## Cs2NiO2 in I4/mmm, (001) surface plane
r2SCAN+U+rVV10 results
remark: about 1.0 eV more on a face of like energy
surface EA (semi-local DFT): 0.82 eV
surface semilocal ionization energy: 3.58 eV

## As19Ge27Te54 glass
r2SCAN+rVV10 results
remark: a learned potential made the glass; this method failed its lab check; its conductivities tend to be low
thermal conductivity at 300 K from Allen-Feldman theory: 0.134 W/m·K
α(300 K): 0.109 mm²/s

## Tm6IO12 in R-3
DFT-r2SCAN results
remark: 4f moments left out; the magnetic order is undecided
highest magnetic moment on any atom: 0.12 Bohr magnetons
saturation magnetisation μ_0M_s: 0.05 T
absolute value of the spin polarization at EF: 12 %

## YMoN3 in P2_1/m
DFT-r2SCAN results
energy above the convex hull: 17 meV atom⁻¹
cohesive energy per atom: 5.92 eV/atom
mass per unit volume: 4.91 g/cm³

## HfFeIr2Co2Ga2 in P-4m2
mBEEF results
density of states within about 0.2 eV of the Fermi energy: 0.390 states/eV per atom
degree of spin polarisation around EF: 34.70 %
largest single-site spin moment (m_max): 3.014 Bohr magnetons

## Cu5Ge2Se7 in C2
DFT-r2SCAN results
elastic tensor component C44: 38.9 GPa
elastic tensor component C55: 24.8 GPa
elastic tensor component C66: 39.8 GPa
elastic tensor component C15: -10.4 GPa
elastic tensor component C25: 0.4 GPa
elastic tensor component C35: 8.6 GPa

## Y5SiTe5 in C2/m
r2SCAN+rVV10 results
zz component of the Si electric-field-gradient tensor in its principal axis system: 1.73 ×10²¹ V/m²
(Vxx − Vyy)/Vzz at the Si site: 0.13

## K2NaV5O14·5H2O in P-1
DFT-r2SCAN results
E_form: -1.92 eV/atom

## CaAg3Al5 in Cmcm
DFT-r2SCAN results
interband contribution to ε2 at 3 eV: 15
interband contribution to ε2 at 5 eV: 3.6

## In0.85Si0.08Mg0.07O1.505 glass
r2SCAN+rVV10 results
remark: a learned potential made the glass
harmonic cV at 100 K: 0.171 J/g·K
harmonic cV at 150 K: 0.249 J/g·K
harmonic cV at 200 K: 0.309 J/g·K
harmonic cV at 250 K: 0.353 J/g·K
harmonic cV at 300 K: 0.385 J/g·K
harmonic cV at 400 K: 0.425 J/g·K

## Cu2HgI2Cl2 in P2
r2SCAN+rVV10 shifted to the HSE06 gap results
index of refraction for b-polarized light (589 nm): 2.31
refractive index at 589 nm in a direction 39° from the a axis: 2.33
refractive index at 33° from [001] at a wavelength of 589 nm: 3.24

## melilite-type Dy2Be2GeO7, (101) surface plane, terminated by Dy over O, from the bulk band edges
DFT-HSE06 results
remark: 4f levels left out
surface ionisation energy: 7.52 eV

## Ti4C3 in C2/m
DFT-r2SCAN results
interband contribution to ε2 at 0.5 eV: 42
interband contribution to ε2 at 0.75 eV: 28
interband contribution to ε2 at 1 eV: 28
interband contribution to ε2 at 1.25 eV: 22
interband contribution to ε2 at 1.5 eV: 18
interband contribution to ε2 at 2 eV: 15

## TaNi2S3 in P2_1/m
r2SCAN+rVV10 results
shear modulus G: 26.2 GPa
Young's modulus: 66.8 GPa
Poisson's ratio (μ): 0.28
mass per unit volume: 6.40 g/cm³
modulus of hydrostatic compression: 36.1 GPa
universal elastic anisotropy index: 6.1

## Zr2SnGeTe2 in P-4m2
DFT-r2SCAN results
zz component of the Ge electric-field-gradient tensor in its principal axis system: -11.6 ×10²¹ V/m²
(Vxx − Vyy)/Vzz at the Ge site: 0.00
modulus of the germanium nuclear quadrupole coupling e²Qq/h: 54.8 MHz
highest Ge NQR frequency: 9.14 MHz
zz component of the Te electric-field-gradient tensor in its principal axis system: -2.98 ×10²¹ V/m²
(Vxx − Vyy)/Vzz at the Te site: 0.01

## In6AsO12 in R-3
DFT-HSE06 results
theoretical bandgap energy: 0.45 eV

## Al4Se4TeS in Pmm2
mBJ results
hole effective mass mh* harmonically averaged over directions: 1.886 m_e

## La2Rh2AlSi in P4mm
DFT-PBEsol results
lowest zone-center optical phonon frequency (negative if imaginary): 90.78 cm⁻¹

## Ti4CrAl3 in P4/mmm
DFT-r2SCAN results
R at λ = 450 nm: 53 %
R at λ = 550 nm: 52 %
R at λ = 633 nm: 54 %
R at λ = 650 nm: 54 %

## NaCa3C16Cl3 in P3m1
r2SCAN+rVV10 results
bulk modulus K: 87 GPa

## titanium nitride (100)–1L-SnSe interface
r2SCAN+rVV10 results
remark: the sheet didn't stay whole
ideal work of separation (unrelaxed): 1.016 J/m^2
out-of-plane spacing between the 2D layer and the electrode: 2.829 angstrom
contact work function: 2.827 eV
vacuum level (VL) shift due to the added sheet: 0.496 eV

## Ag2SiO3 (silver metasilicate) in P2_12_12_1
DFT-r2SCAN results
shear modulus G: 19.4 GPa
Young's modulus: 54.6 GPa
Poisson's ratio (μ): 0.41
mass per unit volume: 6.01 g/cm³
modulus of hydrostatic compression: 97.1 GPa
universal elastic anisotropy index: 0.65
observed: density 6070 kg/m³ (orthorhombic)

## Li2CdPbBr6 in R3
TASK results
CBM effective mass: 1.06 m_e

## zinc-blende BP in F-43m, start: r²SCAN
GW (G0W0@r2SCAN) results
theoretical bandgap energy: 2.15 eV
observed: band gap 2.0 eV (adamantine, 300 K)